Computed values

formula & symmetry & method & result \\
\hline
Ag2InAlO4 & P-3m1 & derived from AMSET without the carriers' screening of phonons (r2SCAN's bands fitted to HSE06's, with spin-orbit coupling), and from the phonons' Boltzmann equation (r2SCAN) & ZT_max (p-type, T = 600 K, κph scaled from 300 K) 0.14 \\
monoclinic Ba11Cd6Sb12 & C2/m & hybrid DFT (HSE06) & theoretical band gap 0.7 eV \\